DFT results

ordered CdS<sub>0.2</sub>Te<sub>0.2</sub>Se<sub>0.6</sub> in Pm by hybrid DFT (HSE06) (remark: doubtful: it includes the strain energy of another functional's geometry) → energy of mixing from Cd5STe4 and Cd5SSe4 in the Cm structure 6.729 meV/atom